At the r²SCAN+D3(BJ) level, ScB3N4 [C2/m] shows a unit-cell volume of 319.1 Å³, a number of formula units Z of 4 and a volume per atom of 9.971 Å³.
According to SevenNet-0 (machine-learned potential), Hf₂TiC₂O [I4/mmm] has a conventional cell volume of 139.1 Å³, a number of formula units Z of 2 and a volume per atom of 11.59 Å³.
At the DFT (LDA) level, Cs2In2Br3F3 [R3m] shows a unit cell volume (hexagonal axes) of 780.9 Å³ and a number of formula units Z of 3.
According to DFT-PBEsol, ordered GeSe₀.₂₅Te₀.₅S₀.₂₅ [Cm] has a unit cell volume (32 atoms) of 765.6 Å³ and a volume per atom of 23.92 Å³.
According to r²SCAN+rVV10, Pr2Rh3Ir3B4 [P6/mmm] has a volume of the conventional unit cell of 163.2 Å³ and a number of atoms in the cell of 12.
According to DFT-PBE, ordered TaSi₀.₅Ge₀.₅ [Immm] has a conventional cell volume (8 atoms) of 131.5 Å³.
At the EAM (force field) level, ZrTa₇Co₂Ni₂ [Cmm2] shows a unit cell volume (24 atoms) of 380.6 Å³ and a volume per atom of 15.86 Å³.
At the r²SCAN+rVV10 level, BaPbCl₄ [P4/mmm] shows a cell volume V (6 atoms) of 180.7 Å³ and a volume per atom of 30.11 Å³.
According to vdW-DF3-opt2, TaBiO₅ [P4/n] has a cell volume (Z = 2) of 193.3 Å³.
At the PBE0 level, In4NP3 [Cm] shows a volume of the conventional unit cell (16 atoms) of 362.9 Å³ and a volume per atom of 22.68 Å³.
At the Stillinger-Weber (force field) level, Cd₂ZnS₂Se [Imm2] shows a unit cell volume (12 atoms) of 289.4 Å³.
At the MS-PBEl level, VS₂ [Fd3̄m] shows a unit-cell volume (48 atoms) of 870.4 Å³ and a volume per atom of 18.13 Å³.
According to r²SCAN+D3(BJ), Cs₂NaGaH₆ [Fm3̄m] has a cell volume V of 615.7 Å³, a number of formula units Z of 4 and a volume per atom of 15.39 Å³.
At the hybrid DFT (HSE06) level, Cd₂HgZn₂S₅ [Cm] shows a conventional cell volume of 464.4 Å³ and a number of formula units Z of 2.
At the rSCAN level, WP [P-6m2] shows a cell volume V of 28.92 Å³, a number of atoms in the cell of 2 and a volume per atom of 14.46 Å³.
At the r²SCAN+rVV10 level, Cs₂PbHgBr₆ [Fm3̄m] shows a volume of the unit cell (Z = 4) of 1486 Å³ and a volume per atom of 37.16 Å³.